hexagonal La2O3, complex of Si on the La site and the O self-interstitial | r2SCAN | metastable (0/+1) level relative to the valence band maximum 1.04 eV | metastable acceptor ionization energy (−1/0) 0.66 eV
Zr3Co6P5 (Pmmn) | r2SCAN | formation energy -0.9 eV atom⁻¹
Mg4Ru2GeSi (P-6m2) | r2SCAN | spectral width of the hyperbolic regime 0.00 eV | mean interband ε″ (800–2500 nm) 15
Sc2MgAl5 (Amm2) | r2SCAN | imaginary dielectric function ε_2 (interband only) at 0.5 eV 36 | imaginary dielectric function ε_2 (interband only) at 0.75 eV 50 | imaginary dielectric function ε_2 (interband only) at 1 eV 40 | imaginary dielectric function ε_2 (interband only) at 1.25 eV 30 | imaginary dielectric function ε_2 (interband only) at 1.5 eV 28 | imaginary dielectric function ε_2 (interband only) at 2 eV 28
NbMnRu2 (Fm-3m) | r2SCAN | Nb 4d contribution to N(E_F) in states per eV per Nb atom 0.69 | Mn 3d contribution to N(E_F) in states per eV per Mn atom 0.37 | Ru 4d contribution to N(E_F) in states per eV per Ru atom 0.75
ZrNb2Te6 (P-31m) | optB88-vdW | formation energy -0.6 eV atom⁻¹
InSn (P21/m) | r2SCAN | spectral width of the hyperbolic regime 0.00 eV | mean interband ε″ (800–2500 nm) 53
CaYbSbI (R3m) | r2SCAN+rVV10 | plasma frequency 0.63 eV | Fermi velocity v_F (rms) 1.66 ×10⁵ m/s | resistivity–mean free path product (ρλ) 355 ×10⁻¹⁶ Ω m² | smallest intraband plasma frequency 0.58 eV | ω_p,max 0.65 eV | ρλ product along the best axis 331 ×10⁻¹⁶ Ω m²